Simulation summary

Formula  Symmetry  Theory  Remark  Electronic thermal conductivity from the Wiedemann–Franz law at 300 K [W m⁻¹ K⁻¹]  K/G  v_l [km s⁻¹]  Transverse acoustic velocity [km s⁻¹]  Average elastic wave velocity v_m [km s⁻¹]  Debye temperature θ_D [K]  κ_min [W m⁻¹ K⁻¹]
CaIrGe3  #107  r2SCAN  metallic, and in good metals electrons carry most of the heat  23  2.59  4.41  2.23  2.50  276  0.68